Calculations on Na3TaS4 (space group I-42m) with MS-PBEl yield a unit cell volume (Z = 2) of 465.3 Å³.

Calculations on AlKTe$_2$ (space group I4/mcm, tetragonal) with PBEsol yield a unit cell volume (Z = 4) of 499.1 Å³.

Calculations on MgHgZn2Te4 (space group P3m1) with PET-OMat-S+D3(BJ) (machine-learned potential) yield a unit cell volume of 248.7 Å³ and a number of atoms in the cell of 8.

With r²SCAN, we obtain for Sn$_2$Th (space group Cmcm, orthorhombic) a unit cell volume (12 atoms) of 343.4 Å³.

Calculations on Ca2Ni4AgSn3 (space group P-4m2) with r²SCAN yield a unit cell volume (10 atoms) of 193.1 Å³ and a volume per atom of 19.31 Å³.

Calculations on kotulskite (PdTe) (space group P6$_3$/mmc, hexagonal) with r²SCAN yield a unit cell volume (Z = 2) of 86.95 Å³.

Calculations on C$_4$Nb$_3$Ta$_3$Ti$_2$ (space group P3m1, trigonal) with PET-OMat-S (machine-learned potential) yield a unit cell volume of 166.7 Å³, a number of formula units Z of 1 and a volume per atom of 13.89 Å³.

Calculations on Al$_2$Au$_2$Y (space group I4/mmm, tetragonal) with HSE06 yield a unit cell volume of 197.7 Å³ and a number of formula units Z of 2.

With r²SCAN+rVV10, we obtain for KBaCuTeO6 (space group Imm2) a unit cell volume (Z = 2) of 316.6 Å³ and a volume per atom of 15.83 Å³.

Calculations on NiRh$_4$ (space group Immm, orthorhombic) with r²SCAN yield a unit cell volume of 132.3 Å³ and a number of atoms in the cell of 10.

With PBEsol, we obtain for Bi$_2$LaPd (space group P4/nmm, tetragonal) a unit cell volume (8 atoms) of 210.9 Å³.

With BEEF-vdW, we obtain for Al$_{12}$IrRh$_3$ (space group Imm2, orthorhombic) a unit cell volume (Z = 2) of 497.2 Å³.